First-principles data

Within r2SCAN+rVV10, amorphous Ti39Si37Hf24 oxide (remark: a learned potential made the glass) is found to have a material density of 4.58 g/cm^3.

Mg14O16TiV [Pmmm, orthorhombic] was studied in r2SCAN+U, where its B/G equals 1.30, its longitudinal speed of sound equals 9.45 km/s, its transverse sound velocity equals 5.82 km/s, its average elastic wave velocity vm equals 6.42 km/s, its TD equals 903 K and its glass limit of κ_lat equals 2.6 W/m-K.

A Cl-on-O substitution in Ta28.57O71.43 glass was studied in HSE06 (remark: this method missed its lab check; a learned potential made the glass), where its 1σ site-to-site variation in the vertical trap level above EV, charge state change 0 to +1 equals 0.14 eV.

Within r²SCAN, GaNi4P [Pmc21, orthorhombic] is found to have an optical absorption per unit volume of a small spherical particle in water between 400 and 700 nm of 16 μm²/μm³ and an optical absorption per unit volume of a small spherical particle in water between 700 and 1350 nm of 4.8 μm²/μm³.

Neutral H at an interstitial site in CdSSe2Zn2 [I-4m2, tetragonal] (30-atom cell, from the pure elements) was studied in PBEsol+D3 (remark: doubtful: it includes the strain energy of another functional's geometry), where its defect formation enthalpy ΔHf equals 1.78 eV.

Within GGA-PBEsol, Cs2O2S2W [C2/c, monoclinic] (-0.75% biaxial strain in the (001) plane) is found to have a static k value of 6.3.

Within PET-OMat-S (machine-learned potential), Fe2MnNi [I4/mmm, tetragonal] (-1% biaxial strain in the (001) plane) is found to have a lowest zone-center optical phonon frequency (negative if imaginary) of 193.1 cm^-1.

Within HSE06, N3NbTa2 [P-62c, hexagonal] is found to have an average DOS within approximately ±0.4 eV of the Fermi level of 0.074 states/eV per atom.

CsPrS2 [R-3m, rhombohedral] was studied in r2SCAN+rVV10, where its single-crystal elastic constant C11 equals 79.9 GPa, its single-crystal elastic constant C12 equals 23.3 GPa, its single-crystal elastic constant C13 equals 26.0 GPa, its single-crystal elastic constant C33 equals 78.4 GPa, its single-crystal elastic constant C44 equals 25.0 GPa and its single-crystal elastic constant C14 equals 9.9 GPa.

Cu2HgS2SiTe2 [Fmm2, orthorhombic] was studied in PET-OMAD-S (machine-learned potential), where its polycrystalline shear modulus in the Voigt-Reuss-Hill approximation equals 20.78 GPa, its VRH Young's modulus equals 55.87 GPa, its polycrystalline Poisson's ratio ν (Hill average) equals 0.344, its longitudinal wave velocity of the polycrystalline aggregate equals 3.787 km/s, its shear sound speed (polycrystalline) equals 1.845 km/s and its ΘD (elastic) equals 217.1 K.

Within PBEsol+DMFT at 600 K with a fixed double counting, paramagnetic, Fe6Ge2Si [P-62m, hexagonal] is found to have a paramagnetic DMFT band gap of 0.0 eV, a mass enhancement m*/m from DFT+DMFT of 3.81, a Sommerfeld coefficient γ per formula unit from DMFT of 299.0 mJ/(mol K²), a maximum root-mean-square z component of the instantaneous local moment in DMFT of 2.33 Bohr magnetons and a max. long-lived local moment mz (DMFT, PM phase) of 1.86 Bohr magnetons.

Br6CuKSe [C2, monoclinic] was studied in r2SCAN+rVV10, where its magnitude of CQ(Cu) equals 17.9 MHz, its position of the highest-frequency peak in the copper NQR spectrum equals 9.17 MHz, its EFG tensor eigenvalue Vzz for Se equals 2.74 ×10²¹ V/m² and its selenium electric field gradient (EFG) asymmetry parameter equals 0.88.

B3 magnesium monosulfide was studied in HSE06+D3, where its calculated E_gap equals 4.73 eV.

A Sr-on-K substitution in Cl2KTl [P4/mmm, tetragonal] (1 in 8) was studied in r²SCAN, where its lattice parameter a equals 5.442 Å, its c-axis lattice parameter equals 3.739 Å, its ⟨d⟩ from the doped site to its 8 NNs equals 3.118 Å and its ΔV_atom/V_atom equals 0.533 %.

Within GGA-PBEsol, Al5PAs4 [Imm2] is found to have a volume per atom of 22.4 Å3/atom.

Ca3Pt2Sr4 [C2/m, monoclinic] was studied in r²SCAN, where its volume per atom equals 37.4 Å3/atom.

MgHgCd2Se4 [I-42m] was studied in r2SCAN+rVV10, where its Mg root mean square displacement (1D RMSD) at 0 K equals 0.062 Å, its Hg root mean square displacement (1D RMSD) at 0 K equals 0.048 Å, its Cd root mean square displacement (1D RMSD) at 0 K equals 0.048 Å and its Se root mean square displacement (1D RMSD) at 0 K equals 0.046 Å.

Within r2SCAN+rVV10, GST-124 [R3m, rhombohedral] is found to have a lowest zone-center optical phonon frequency (negative if imaginary) of 35.36 cm^-1.

Ba2Br2Se [R-3m, rhombohedral] was studied in r2SCAN+rVV10, where its CBM effective mass equals 0.72 mₑ.

CoInK2O4 [Cm, monoclinic] was studied in HSE06, where its highest Γ-point phonon frequency of the simulation cell equals 636.7 cm^-1 and its highest spin magnetic moment among all atomic sites equals 1.815 Bohr magnetons.

Within GGA-PBEsol, AuC4N4Na3 [R3c, rhombohedral] is found to have a volume per atom of 16.2 Å3/atom.

Within r²SCAN, the (-112) surface of NaTbP2S6 [P-1] (ending in half a plane of S over half a plane of S and S, from the bulk band edges) (remark: 4f levels left out) is found to have a surface ionization energy of 6.40 eV.

Within GGA-PBEsol, germanium(IV) selenide [I-42d, tetragonal] is found to have a CBM effective mass of 0.54 mₑ.

N3Nb2Ta [Amm2, orthorhombic] was studied in PET-OMAD-S (machine-learned potential), where its heat of formation equals -1.36 eV per atom.